La2MnSb4 (space group P-4m2) by r²SCAN, harmonic => edge wavenumber ratio ν_high/ν_low for the first gap in the r2SCAN lattice vibration spectrum (1 in the absence of a gap) 1.25, r2SCAN-calculated energy of zero-point motion 20.4 meV/atom, r²SCAN-calculated S_vib at 298 K 303.1 J/(mol K)
Sr2NbO4 (space group I4/mmm), +1% uniaxial strain along [110] by PBEsol+DMFT => electronic specific-heat coefficient γ 12.838 mJ/(mol K²)
SrCu6Si2 (space group P4/mmm, tetragonal) by DFT-r2SCAN => convex hull distance ΔE_hull 42 meV/atom, atomization energy per atom 4.01 eV atom⁻¹, total DOS at the Fermi energy 0.29 per eV per atom, bare Sommerfeld coefficient 6.12 mJ/(mol K²), volumetric mass density 6.58 g/cc
SrIrNiZn, (11-20) film, about 8 Å thick, with Pt for the outermost Ir by PBEsol+DMFT => electronic specific-heat coefficient γ 9.172 mJ/(mol K²)
Sc2Co5SnB2 (space group P4/mbm, tetragonal) by DFT-r2SCAN => convex hull distance ΔE_hull 12 meV/atom, atomization energy per atom 5.15 eV atom⁻¹, total DOS at the Fermi energy 0.27 per eV per atom, bare Sommerfeld coefficient 6.3 mJ/(mol K²), volumetric mass density 7.40 g/cc, formation enthalpy with spin-orbit coupling -0.414 eV atom⁻¹
chalcopyrite copper gallium sulfide (CuGaS2) (space group I-42d, tetragonal) by DFT-r2SCAN => linear CTE α_avg (300 K) 8.624 10⁻⁶/K, average Grüneisen parameter at 300 K 1.124, C_p at 300 K 90.36 J/(mol K), S(298.15 K) 117.56 J/(mol K) [measured: linear thermal expansion coefficient 7.7 10⁻⁶/K, heat capacity 89.2 J/(mol K) (single crystal)]
Ta4W5 (space group P-3m1) by DFT-r2SCAN => convex hull distance ΔE_hull 0.0 meV/atom, atomization energy per atom 8.08 eV atom⁻¹, total DOS at the Fermi energy 0.59 per eV per atom, bare Sommerfeld coefficient 12.51 mJ/(mol K²), volumetric mass density 18.17 g/cc, formation enthalpy with spin-orbit coupling -0.110 eV atom⁻¹
Sc2Co3Ni (space group P63/mmc) by DFT-r2SCAN => convex hull distance ΔE_hull 6 meV/atom, atomization energy per atom 4.82 eV atom⁻¹, total DOS at the Fermi energy 0.54 per eV per atom, bare Sommerfeld coefficient 7.68 mJ/(mol K²), volumetric mass density 6.58 g/cc
GST124 (GeSb2Te4) (space group R3m, rhombohedral) by r²SCAN+rVV10 => heat capacity C_v at 50 K 100.8 J/(mol K), heat capacity C_v at 100 K 148.4 J/(mol K), heat capacity C_v at 200 K 167.3 J/(mol K), heat capacity C_v at 298 K 171.5 J/(mol K), heat capacity C_v at 600 K 173.6 J/(mol K), heat capacity C_v at 1000 K 174.3 J/(mol K)
calcium ferrite (CaFe2O4) (space group Cmcm, orthorhombic) by r²SCAN+U => vibrational entropy S_vib at T = 50 K 4.2 J/(mol K), vibrational entropy S_vib at T = 100 K 23.8 J/(mol K), vibrational entropy S_vib at T = 200 K 79.1 J/(mol K), vibrational entropy S_vib at T = 298 K 128.8 J/(mol K), vibrational entropy S_vib at T = 600 K 235.9 J/(mol K), vibrational entropy S_vib at T = 1000 K 322.0 J/(mol K) [measured: CaFe2O4 (Pnma): standard entropy 145 J/(mol K) (298 K)]
CaMg6Ga2 (space group P4/mmm, tetragonal) by DFT-r2SCAN => convex hull distance ΔE_hull 8 meV/atom, atomization energy per atom 2.20 eV atom⁻¹, total DOS at the Fermi energy 0.33 per eV per atom, bare Sommerfeld coefficient 6.93 mJ/(mol K²), volumetric mass density 2.65 g/cc
Cr2CoRu (space group Immm, orthorhombic) by DFT-r2SCAN => convex hull distance ΔE_hull 126 meV/atom, atomization energy per atom 4.37 eV atom⁻¹, total DOS at the Fermi energy 0.93 per eV per atom, bare Sommerfeld coefficient 8.76 mJ/(mol K²), volumetric mass density 8.53 g/cc